DFT results

Within r2SCAN meta-GGA, TiPd14Cu (No. 123) is found to have a spectral extent of optical hyperbolicity of 0.00 eV and a ⟨ε2^inter⟩ (800–2500 nm) of 63.

Measurements on unstrained MnCo2Sn (L2_1, Fm-3m) find an ordered moment of 3.6 μB (for Mn). full-Heusler MnCo2Sn (ε_[110] = +1%, uniaxial) was studied in DFT (PBEsol), where its near-Fermi-level density of states (DOS, window half-width ≈ 0.2 eV) equals 0.330 states/eV per atom, its mean magnitude of the group velocity on the Fermi surface equals 5.322 10⁵ m/s, its spin polarisation near the Fermi level equals 80.83 %, its largest local spin magnetic moment μ_spin equals 3.136 μB, its spin-orbit-induced magnetic anisotropy energy (positive for an easy axis) equals 0.004 meV per atom and its magneto-crystalline anisotropy energy (MAE) per volume (positive values favour an easy axis) equals 0.052 MJ/m³.

Within HSE06 hybrid DFT, a Re_In center in InGaZnO4 glass (site-to-site average) (remark: this method failed its lab check; a learned potential made the glass; only 3 of 6 sites gave a value) is found to have a transition level ε(+1/0) measured from the VBM of 3.14 eV, a transition level ε(+1/0) measured down from the CBM of -0.39 eV, a transition level ε(+2/0) measured from the VBM of 2.93 eV and a transition level ε(+2/0) measured down from the CBM of -0.18 eV.

RbMgZnCl5 (No. 15) was studied in r²SCAN+rVV10, where its electron effective mass along a direction 14° from [100] equals 0.48 m_e and its electron mass transverse to that direction equals 0.41 m_e.

Sb-Te-S-Se glass (22 at.% Te, 18 at.% S and 7 at.% Se, balance Sb) was studied in r²SCAN+rVV10 (remark: a learned potential made the glass; its conductivities tend to be high), where its minimum thermal conductivity κ_min at 300 K from the Cahill model equals 0.27 W/mK, its Cahill-Pohl minimum thermal conductivity at high temperature equals 0.27 W/mK, its longitudinal sound velocity vl equals 2.36 km s⁻¹ and its shear wave speed equals 1.29 km s⁻¹.

Within r2SCAN meta-GGA, Ga3SiCN3 (No. 6) is found to have a Frohlich constant for electrons of 0.483, an electron-polaron binding energy Eb of 46 meV, a polaron mass for electrons of 0.28 m_e, a valence-band Fröhlich constant of 0.960, a polaronic binding energy of a hole of 93 meV and a hole effective mass including the polaron correction of 1.1 m_e.

A Ca_Ge center in ZnGeO3 (No. 62) was studied in r²SCAN, against HSE06's band edges, where its trap depth of the deepest defect level, relative to the nearest band edge equals 1.15 eV.

Within r²SCAN with hybrid band edges, a-In0.7Ti0.3O1.65 on GaN (remark: a learned potential made the glass; this method failed a lab check: barrier for electrons) is found to have a conduction-band offset (In0.7Ti0.3O1.65 minus GaN) of -0.635 eV.

LiCoSi (No. 62) was studied in HSE06 hybrid DFT, where its computed band gap Eg equals 0.00 eV.

Within r²SCAN+rVV10 shifted to the HSE06 gap, AlSn4Se6 (P1) is found to have a long-wavelength index of refraction of 3.07, an ε∞ of 9.43, a refractive index at 589 nm of 3.72, a Δn(λ → ∞) of 0.343, a birefringence (λ = 589 nm) of 0.648 and a direct absorption edge (α = 1 μm⁻¹) of 1.22 eV.

LuTiO3 (No. 9) was studied in r²SCAN+U, where its volume equals 12.2 Å³ per atom.

RbVSbI6 (No. 149) was studied in r²SCAN+U+rVV10, where its electron effective mass m* equals 1.30 m_e.

Within r2SCAN meta-GGA, CdRuF6 (No. 148) is found to have an absolute difference between majority- and minority-spin VBM energies of 0.72 eV and an opposite-spin CBM relative to the overall CBM of 1.44 eV.

Within r2SCAN meta-GGA, Ag2Au4Sb (No. 139) is found to have an average Bader charge of Ag of 0.23 e, an average Bader charge of Au of -0.28 e and an average Bader charge of Sb of 0.65 e.

Y5Pd4Ag (No. 123) was studied in r2SCAN meta-GGA, where its stiffness coefficient c11 equals 137 GPa, its stiffness coefficient c12 equals 66.7 GPa, its stiffness coefficient c13 equals 70.7 GPa, its stiffness coefficient c33 equals 127 GPa, its stiffness coefficient c44 equals 30.7 GPa and its stiffness coefficient c66 equals 31.0 GPa.

NbFe4Ag (No. 216) was studied in r2SCAN meta-GGA, where its main component Vzz of the EFG tensor at Nb equals 0.00 ×10²¹ V/m², its main component Vzz of the EFG tensor at Fe equals -7.91 ×10²¹ V/m², its Fe-site field-gradient asymmetry parameter equals 0.00 and its main component Vzz of the EFG tensor at Ag equals 0.00 ×10²¹ V/m².

Within r²SCAN+rVV10, C8H7NO4 (P21/c) is found to have a main component Vzz of the EFG tensor at N of -2.56 ×10²¹ V/m², a N-site field-gradient asymmetry parameter of 0.01, an unsigned quadrupole coupling constant (QCC) of N of 1.26 MHz and a highest nuclear quadrupole resonance frequency of nitrogen of 0.953 MHz.

FrNdSe2 (No. 166) was studied in HSE06 hybrid DFT (remark: 4f levels left out), where its computed min. direct gap equals 3.07 eV, its bandgap calculated with spin–orbit coupling (SOC) equals 2.39 eV and its computed minimum vertical band gap in the presence of SOC equals 2.87 eV.

Ba2AuZn3Ga4 (No. 115) was studied in r2SCAN meta-GGA (remark: metallic, and in good metals electrons carry most of the heat), where its B/G ratio equals 2.01, its longitudinal wave speed cL equals 3.60 km s⁻¹, its shear sound velocity equals 1.97 km s⁻¹, its average speed of sound equals 2.19 km s⁻¹, its characteristic Debye temperature Θ equals 232 K and its κL,min equals 0.53 W/mK.

Within r2SCAN meta-GGA, 4H-ZnS is found to have a stiffness coefficient c11 of 129 GPa, a stiffness coefficient c12 of 59.8 GPa, a stiffness coefficient c13 of 45.2 GPa, a stiffness coefficient c33 of 149 GPa and a stiffness coefficient c44 of 30.3 GPa.

Nb3Ru (No. 71) was studied in optB86b-vdW, where its volume equals 16.6 Å³ per atom.

A Ta_Ge center in Ge4Se3S (No. 2) (Wyckoff 2i, at 0.24 0.62 0.62 in direct coordinates) was studied in DD-RSH-CAM, where its zero-phonon line for electron capture in charge state +1 equals 0.76 eV, its structural relaxation energy after a defect of charge +1 captures an electron equals 0.58 eV, its avg. phonon energy (e⁻ capture at q = +1) equals 8 meV, its HR factor S, lower limit (e⁻ capture, charge state +1) equals 76.0 and its classical NMP barrier (e⁻ capture, initial charge state +1) equals 0.01 eV.

Cs2PbW3O12 (No. 212) was studied in r2SCAN meta-GGA, where its energy to create one oxygen vacancy on a crystal facet equals -1.34 eV.

KCl2F (No. 123) was studied in r2SCAN meta-GGA, where its lowest optical phonon frequency at Γ (imaginary shown as negative) equals 69.76 cm^-1, its average high-frequency dielectric constant equals 2.885, its n_avg (long-wavelength limit, mean over directions) equals 1.698 and its birefringence (ne − no) equals 0.718.